Within r2SCAN+SOC, quaternary Heusler TiFeCoAl (remark: The undoped crystal's own electrons and holes change the coefficient by 10 μV/K or more up to 10¹⁹ per cm³ at 600 K and up to 10²⁰ at 900 K, and the second set's often at heavier doping and lower temperature too. Those values hang on the gap, and on giving electrons and holes the same relaxation time. HSE06 gives these bands a gap of 1.43 eV) is found to have an undoped electrical conductivity over relaxation time at 300 K of 0.0025 ×10¹⁸ per Ω m s, an undoped electrical conductivity over relaxation time at 600 K of 0.38 ×10¹⁸ per Ω m s and an undoped electrical conductivity over relaxation time at 900 K of 2.4 ×10¹⁸ per Ω m s.
HgZnSeS (R3m) was studied in HSE06+SOC, where its undoped electrical conductivity over relaxation time at 900 K equals 0.0035 ×10¹⁸ per Ω m s.
Within r2SCAN+SOC, Ag2HgGeTe2Se2 (Fmm2) (remark: The undoped crystal's own electrons and holes change the coefficient by 10 μV/K or more up to 10¹⁹ per cm³ at 300 K, up to 10²⁰ at 600 K and up to 10²⁰ at 900 K, and the second set's often at heavier doping and lower temperature too. Those values, of which some even have their sign reversed, hang on the overlap, and on giving electrons and holes the same relaxation time. r2SCAN can close a real gap. HSE06 gives these bands a gap of 0.20 eV) is found to have a σ_cc/τ at zero doping and T = 300 K of 0.52 ×10¹⁸ per Ω m s, a σ_cc/τ at zero doping and T = 600 K of 2.0 ×10¹⁸ per Ω m s and a σ_cc/τ at zero doping and T = 900 K of 4.1 ×10¹⁸ per Ω m s.
Within r2SCAN+SOC, 2H-WSe2 (P63/mmc) (remark: The undoped crystal's own electrons and holes change the coefficient by 10 μV/K or more up to 10¹⁸ per cm³ at 900 K, and the second set's often at heavier doping and lower temperature too. Those values hang on the gap, and on giving electrons and holes the same relaxation time. r2SCAN usually makes a gap too narrow. HSE06 gives these bands a gap of 1.40 eV) is found to have a ratio of a-axis electrical conductivity to relaxation time at 600 K without doping of 0.00031 ×10¹⁸ per Ω m s, a ratio of a-axis electrical conductivity to relaxation time at 900 K without doping of 0.020 ×10¹⁸ per Ω m s, a σ_cc/τ at zero doping and T = 600 K of 0.00025 ×10¹⁸ per Ω m s and a σ_cc/τ at zero doping and T = 900 K of 0.014 ×10¹⁸ per Ω m s.
Within r2SCAN+SOC, SrV2O6 (P-31m) is found to have an undoped electrical conductivity over relaxation time at 900 K of 0.00013 ×10¹⁸ per Ω m s.
Within HSE06+SOC, CaB2C2 (I4/mcm) is found to have an undoped electrical conductivity over relaxation time at 600 K of 0.00085 ×10¹⁸ per Ω m s and an undoped electrical conductivity over relaxation time at 900 K of 0.039 ×10¹⁸ per Ω m s.
Ge4Se3S (Pmn21) was studied in HSE06+SOC, where its undoped electrical conductivity over relaxation time at 600 K equals 0.00021 ×10¹⁸ per Ω m s and its undoped electrical conductivity over relaxation time at 900 K equals 0.016 ×10¹⁸ per Ω m s.
Within r2SCAN+SOC, In2AlP3 (I-4m2) is found to have an undoped electrical conductivity over relaxation time at 900 K of 0.00011 ×10¹⁸ per Ω m s.
Within HSE06+SOC, Rb2TeSe2 (Cmc21) is found to have a ratio of a-axis electrical conductivity to relaxation time at 900 K without doping of 0.0035 ×10¹⁸ per Ω m s, a b-axis electrical conductivity per relaxation time σ/τ of the undoped material at 900 K of 0.00025 ×10¹⁸ per Ω m s and a σ_cc/τ at zero doping and T = 900 K of 0.0023 ×10¹⁸ per Ω m s.
NbSiSb (P4/nmm) was studied in r2SCAN+SOC (remark: The undoped crystal's own electrons and holes change the coefficient by 10 μV/K or more up to 10²¹ per cm³ at 300 K, up to 10²¹ at 600 K and up to 10²¹ at 900 K, and the second set's often at heavier doping and lower temperature too. Those values, of which some even have their sign reversed, hang on the overlap, and on giving electrons and holes the same relaxation time. HSE06 gives these bands no gap), where its undoped electrical conductivity over relaxation time at 300 K equals 99 ×10¹⁸ per Ω m s, its undoped electrical conductivity over relaxation time at 600 K equals 100 ×10¹⁸ per Ω m s and its undoped electrical conductivity over relaxation time at 900 K equals 100 ×10¹⁸ per Ω m s.
InAsSe3 (Cmc21) was studied in r2SCAN+SOC (remark: The undoped crystal's own electrons and holes change the coefficient by 10 μV/K or more up to 10¹⁸ per cm³ at 900 K, and the second set's often at heavier doping and lower temperature too. Those values hang on the gap, and on giving electrons and holes the same relaxation time. r2SCAN usually makes a gap too narrow. HSE06 gives these bands a gap of 1.12 eV), where its undoped electrical conductivity over relaxation time at 600 K equals 0.0010 ×10¹⁸ per Ω m s and its undoped electrical conductivity over relaxation time at 900 K equals 0.040 ×10¹⁸ per Ω m s.
SrIn (Fdd2) was studied in HSE06+SOC, where its σ_cc/τ at zero doping and T = 300 K equals 9.4 ×10¹⁸ per Ω m s, its σ_cc/τ at zero doping and T = 600 K equals 13 ×10¹⁸ per Ω m s and its σ_cc/τ at zero doping and T = 900 K equals 20 ×10¹⁸ per Ω m s.
Cu2HgSiSe4 (I-42m) was studied in r2SCAN+SOC (remark: The undoped crystal's own electrons and holes change the coefficient by 10 μV/K or more up to 10¹⁸ per cm³ at 300 K, up to 10¹⁹ at 600 K and up to 10²⁰ at 900 K, and the second set's often at heavier doping and lower temperature too. Those values, of which some even have their sign reversed, hang on the gap, and on giving electrons and holes the same relaxation time. r2SCAN usually makes a gap too narrow. HSE06 gives these bands a gap of 0.88 eV), where its undoped electrical conductivity over relaxation time at 300 K equals 0.029 ×10¹⁸ per Ω m s, its undoped electrical conductivity over relaxation time at 600 K equals 0.51 ×10¹⁸ per Ω m s and its undoped electrical conductivity over relaxation time at 900 K equals 1.7 ×10¹⁸ per Ω m s.
RuBr3 (Pmmn) was studied in r2SCAN+SOC (remark: The undoped crystal's own electrons and holes change the coefficient by 10 μV/K or more up to 10²⁰ per cm³ at 300 K, up to 10²¹ at 600 K and up to 10²¹ at 900 K, and the second set's often at heavier doping and lower temperature too. Those values, of which some even have their sign reversed, hang on the gap, and on giving electrons and holes the same relaxation time. r2SCAN usually makes a gap too narrow. HSE06 gives these bands a gap of 1.11 eV; The holes are so heavy that they may hop rather than move in bands, which the calculation assumes), where its σ_cc/τ at zero doping and T = 300 K equals 0.27 ×10¹⁸ per Ω m s, its σ_cc/τ at zero doping and T = 600 K equals 2.0 ×10¹⁸ per Ω m s and its σ_cc/τ at zero doping and T = 900 K equals 3.6 ×10¹⁸ per Ω m s.
Within r2SCAN+SOC, NaTa3N5 (Cmcm) (remark: The undoped crystal's own electrons and holes change the coefficient by 10 μV/K or more up to 10²¹ per cm³ at 300 K, up to 10²¹ at 600 K and up to 10²¹ at 900 K, and the second set's often at heavier doping and lower temperature too. Those values hang on the overlap, and on giving electrons and holes the same relaxation time. r2SCAN can close a real gap. HSE06 gives these bands no gap) is found to have an undoped electrical conductivity over relaxation time at 300 K of 120 ×10¹⁸ per Ω m s, an undoped electrical conductivity over relaxation time at 600 K of 120 ×10¹⁸ per Ω m s and an undoped electrical conductivity over relaxation time at 900 K of 110 ×10¹⁸ per Ω m s.
AgNbO3 (Cmcm) was studied in r2SCAN+SOC (remark: The undoped crystal's own electrons and holes change the coefficient by 10 μV/K or more up to 10¹⁸ per cm³ at 900 K, and the second set's often at heavier doping and lower temperature too. Those values hang on the gap, and on giving electrons and holes the same relaxation time. r2SCAN usually makes a gap too narrow. HSE06 gives these bands a gap of 2.36 eV), where its undoped electrical conductivity over relaxation time at 900 K equals 0.0055 ×10¹⁸ per Ω m s.
Within r2SCAN+SOC, Ga2Te3 (Imm2) (remark: The undoped crystal's own electrons and holes change the coefficient by 10 μV/K or more up to 10¹⁸ per cm³ at 600 K and up to 10¹⁹ at 900 K, and the second set's often at heavier doping and lower temperature too. Those values, of which some even have their sign reversed, hang on the gap, and on giving electrons and holes the same relaxation time. r2SCAN usually makes a gap too narrow. HSE06 gives these bands a gap of 0.92 eV) is found to have an undoped electrical conductivity over relaxation time at 300 K of 0.00011 ×10¹⁸ per Ω m s, an undoped electrical conductivity over relaxation time at 600 K of 0.062 ×10¹⁸ per Ω m s and an undoped electrical conductivity over relaxation time at 900 K of 0.63 ×10¹⁸ per Ω m s.
Within HSE06+SOC, LaBi3S6 (P21/m) is found to have an undoped electrical conductivity over relaxation time at 900 K of 0.0023 ×10¹⁸ per Ω m s.
CuSnAsS4 (Imma) was studied in HSE06+SOC, where its undoped electrical conductivity over relaxation time at 600 K equals 0.013 ×10¹⁸ per Ω m s and its undoped electrical conductivity over relaxation time at 900 K equals 0.21 ×10¹⁸ per Ω m s.
Sn4TeS3 (Pm) was studied in r2SCAN+SOC (remark: The undoped crystal's own electrons and holes change the coefficient by 10 μV/K or more up to 10¹⁸ per cm³ at 600 K and up to 10¹⁹ at 900 K, and the second set's often at heavier doping and lower temperature too. Those values hang on the gap, and on giving electrons and holes the same relaxation time. r2SCAN usually makes a gap too narrow. HSE06 gives these bands a gap of 0.66 eV), where its undoped electrical conductivity over relaxation time at 300 K equals 5.2e-05 ×10¹⁸ per Ω m s, its undoped electrical conductivity over relaxation time at 600 K equals 0.032 ×10¹⁸ per Ω m s and its undoped electrical conductivity over relaxation time at 900 K equals 0.34 ×10¹⁸ per Ω m s.
HfPtSi (Pnma) was studied in HSE06+SOC, where its ratio of a-axis electrical conductivity to relaxation time at 300 K without doping equals 14 ×10¹⁸ per Ω m s, its ratio of a-axis electrical conductivity to relaxation time at 600 K without doping equals 17 ×10¹⁸ per Ω m s, its ratio of a-axis electrical conductivity to relaxation time at 900 K without doping equals 20 ×10¹⁸ per Ω m s, its b-axis electrical conductivity per relaxation time σ/τ of the undoped material at 300 K equals 28 ×10¹⁸ per Ω m s, its b-axis electrical conductivity per relaxation time σ/τ of the undoped material at 600 K equals 33 ×10¹⁸ per Ω m s and its b-axis electrical conductivity per relaxation time σ/τ of the undoped material at 900 K equals 41 ×10¹⁸ per Ω m s.
AgSbTe2 (R-3m) was studied in r2SCAN+SOC (remark: The undoped crystal's own electrons and holes change the coefficient by 10 μV/K or more up to 10²¹ per cm³ at 300 K, up to 10²¹ at 600 K and up to 10²¹ at 900 K, and the second set's often at heavier doping and lower temperature too. Those values hang on the overlap, and on giving electrons and holes the same relaxation time. r2SCAN can close a real gap. HSE06 gives these bands no gap), where its undoped electrical conductivity over relaxation time at 300 K equals 150 ×10¹⁸ per Ω m s, its undoped electrical conductivity over relaxation time at 600 K equals 160 ×10¹⁸ per Ω m s and its undoped electrical conductivity over relaxation time at 900 K equals 170 ×10¹⁸ per Ω m s.
Within HSE06+SOC, Re4Si7 (Cm) is found to have a lowest principal conductivity over scattering time at 300 K without doping of 0.0073 ×10¹⁸ per Ω m s, a lowest principal conductivity over scattering time at 600 K without doping of 0.30 ×10¹⁸ per Ω m s and a lowest principal conductivity over scattering time at 900 K without doping of 1.4 ×10¹⁸ per Ω m s.
KYTe2 (R-3m) was studied in r2SCAN+SOC, where its undoped electrical conductivity over relaxation time at 900 K equals 0.0021 ×10¹⁸ per Ω m s.